Computed values

## Am2NpN4 [Pbam, #55]
r2SCAN results
maximum sphere-projected spin moment: 5.39 μ_B
energy of the lowest competing magnetic order relative to the lowest altermagnetic order: -7.0 meV per magnetic atom

## Al2AuPd3 [P21/m, #11]
r2SCAN results
elastic stiffness constant C46: 2.9 GPa

## Ni4BaO8 [R-3m, #166]
HSE06 results
remark: doubtful
computed bandgap energy: 1.35 eV

## Y4Si2O7S3 [I41/amd]
r2SCAN results
effective mass of electrons: 1.50 m₀

## Al2BiLaO6 [Imm2, #44]
r2SCAN results
square root of the a-axis mean-square displacement of Al at 298 K: 0.060 Å
rms displacement of Al along the b axis at 298 K: 0.058 Å
u_rms,∥c(Al, 298 K): 0.064 Å
square root of the a-axis mean-square displacement of O at 298 K: 0.081 Å
rms displacement of O along the b axis at 298 K: 0.076 Å
u_rms,∥c(O, 298 K): 0.079 Å

## Co9Si4B2 [I-42m], interstitial B
r2SCAN results
remark: with the framework broken
binding energy (BE) of one additional B atom: -0.36 eV

## amorphous Sb38Te46Se16
r2SCAN with HSE06's shift results
remark: a learned potential made the glass; this method failed a lab check: Tauc gap, between like materials
computed Eg (Tauc): 0.816 eV

## Cu3O4 [P21/c, #14]
r2SCAN results
shear modulus G: 49 GPa
E: 127 GPa

## NbNiRuPt [Pmmm]
r2SCAN results
plasma energy: 4.19 eV
√⟨v_F²⟩: 5.05 ×10⁵ m/s
product of resistivity and mean free path: 15.9 ×10⁻¹⁶ Ω m²
minimum plasma energy ħω_p: 3.48 eV
maximum plasma frequency: 5.17 eV
product of bulk resistivity and mean free path (ρ0λ) along the optimal axis: 11.0 ×10⁻¹⁶ Ω m²

## W2SO5 [P4mm, #99]
HSE06 results
computed Eg^dir: 1.805 eV

## Y3SbTe2 [Immm]
HSE06 results
computed fundamental gap including spin–orbit effects: 0.00 eV

## ScRbGeSe3 [P21/m, #11]
r2SCAN+rVV10 results
hole effective mass along the b axis: 0.61 m₀
hole effective mass along [101]: 0.86 m₀

## Cu(111) in contact with Mg-terminated cubic perovskite-type KMgF3(001)
r2SCAN+rVV10 results
remark: this method failed a lab check: a work of adhesion's change between two substrates
interfacial work of separation: 0.49 J m⁻²
Wad (capped at 2γ_metal): 0.49 J m⁻²
wetting angle: 137 °

## Sn2Al2Sr [P-3m1, #164]
r2SCAN results
ρλ along the worst axis: 154 ×10⁻¹⁶ Ω m²

## AlGaBaSe4 [P4/nbm, #125], biaxial ε∥ = +0.75%, (001) plane
PBEsol results
lowest optical phonon frequency at Γ (imaginary shown as negative): 32.71 1/cm

## Sn2In12Mg5 [C2/m, #12]
r2SCAN results
partial DOS of In 5s states at EF per eV and In atom: 0.13
partial DOS of In 5p states at EF per eV and In atom: 0.34
partial DOS of Sn 5s states at EF per eV and Sn atom: 0.079
partial DOS of Sn 5p states at EF per eV and Sn atom: 0.44